{"formula": "ThNF", "sg": "No. 166", "case": "O-for-N substitution, in the growth regime where the defect forms most readily", "xc": "r2SCAN with HSE06 band edges", "remark": "further charges may be stable", "E_form (EF at midgap) [eV]": -0.85}
{"formula": "Ga2SiS", "sg": "No. 122", "case": "Si vacancy defect, in the growth regime where the defect forms most readily", "xc": "r2SCAN with HSE06 band edges", "remark": "further charges may be stable", "E_form (EF at midgap) [eV]": 1.68}
{"formula": "As2SeS2", "sg": "No. 14", "case": "antisite Se on the As sublattice, Wyckoff 4e, fractional coordinates (0.05, 0.13, 0.28), defect formation energy minimized over allowed chemical potentials", "xc": "r2SCAN+rVV10 with HSE06 band edges", "E_form (EF at midgap) [eV]": 0.95}
{"formula": "Mg2ZnP2", "sg": "P3m1", "case": "Al on Mg's site, site 1a at 0 0 0, in the growth that favours it most", "xc": "r2SCAN with HSE06 band edges", "E_form (EF at midgap) [eV]": 0.17}
{"formula": "CaGa2As2", "sg": "No. 166", "case": "Te-for-As substitution, in the growth regime where the defect forms most readily", "xc": "r2SCAN with HSE06 band edges", "E_form (EF at midgap) [eV]": 1.88}
{"formula": "delafossite AgRhO2", "sg": "No. 166", "case": "C-for-O substitution, in the growth regime where the defect forms most readily", "xc": "r2SCAN with HSE06 band edges", "remark": "further charges may be stable", "E_form (EF at midgap) [eV]": 4.09}
{"formula": "sulvanite-type Cu3VTe4", "case": "F-for-Te substitution, in the growth regime where the defect forms most readily", "xc": "r2SCAN+rVV10 with HSE06 band edges", "E_form (EF at midgap) [eV]": 2.25}
{"formula": "CuInW2O8", "sg": "C2/c", "case": "Sn on In's site, in the growth that favours it most", "xc": "r2SCAN with HSE06 band edges", "remark": "further charges may be stable", "E_form (EF at midgap) [eV]": 1.12}
{"formula": "Cu2CdSnSe2S2", "sg": "Fmm2", "case": "Cu vacancy, in the growth that favours it most", "xc": "r2SCAN with HSE06 band edges", "E_form (EF at midgap) [eV]": 0.49}
{"formula": "PrErH2Cl4", "sg": "No. 187", "case": "antisite Pr on the Er sublattice, in equilibrium with the competing phases the host would decompose into", "xc": "r2SCAN+rVV10 with HSE06 band edges", "remark": "Its formation energy is below zero at every Fermi level, so either the crystal takes up this defect in bulk, or a competing phase that would limit it isn't listed", "E_form (EF at midgap) [eV]": -0.19}
{"formula": "PdP2", "sg": "No. 15", "case": "S-for-P substitution, in the growth regime where the defect forms most readily", "xc": "r2SCAN with HSE06 band edges", "remark": "further charges may be stable", "E_form (EF at midgap) [eV]": 0.49}
{"formula": "α-MgAgSb", "case": "Cr-for-Mg substitution, in the growth regime where the defect forms most readily", "xc": "r2SCAN with HSE06 band edges", "remark": "further charges may be stable", "E_form (EF at midgap) [eV]": 0.69}